Q: What does r2SCAN+rVV10 give for CrP2Se6 (R3, no. 146)?
A: The isochoric heat capacity (50 K) is 76.5 J/(mol K), the isochoric heat capacity (100 K) is 136.8 J/(mol K), the isochoric heat capacity (200 K) is 187.2 J/(mol K), the isochoric heat capacity (298 K) is 204.3 J/(mol K), the isochoric heat capacity (600 K) is 218.7 J/(mol K) and the isochoric heat capacity (1000 K) is 222.3 J/(mol K).

Task: estimate the PBEsol+DMFT result for NbHfO4 (I-4m2, no. 119) (under 8 GPa pressure).
Answer: electronic heat capacity coefficient γ 29.034 mJ/(mol K²)

Task: estimate the r2SCAN result for Ti6CuN4 (Cmcm, no. 63).
Answer: energy above hull 7 meV/atom, cohesive energy 6.17 eV/atom, states at Fermi level 0.44 per eV per atom, unenhanced Sommerfeld coefficient 11.3 mJ/(mol K²) and density 5.55 g/cm³

Q: What does r2SCAN+rVV10 give for LiMn2ZrSe6 (P-3m1)?
A: The energy above hull is 42 meV/atom, the cohesive energy is 4.13 eV/atom, the states at Fermi level is 0.22 per eV per atom, the unenhanced Sommerfeld coefficient is 5.2 mJ/(mol K²) and the density is 5.28 g/cm³.